{"compound": "MnPdO4", "space_group": "C2/m, No. 12", "method": "HISS", "remark": "not the ground state", "magnetic moment per formula unit [μB]": 3.0}
{"compound": "TlSn2Br5", "space_group": "P21/c", "method": "r2SCAN+rVV10", "magnetic moment [μB per formula unit]": 0.00}
{"compound": "Hf4Fe3Rh", "space_group": "P4/mmm, No. 123", "method": "HSE06 hybrid DFT", "remark": "another spin order may be lower", "magnetic moment [μB/formula unit]": 4.64}
{"compound": "Pt2CoCu9", "space_group": "P4/mmm", "method": "DFT-LDA", "remark": "another spin order may be lower", "total magnetic moment per formula unit [μB]": 1.39}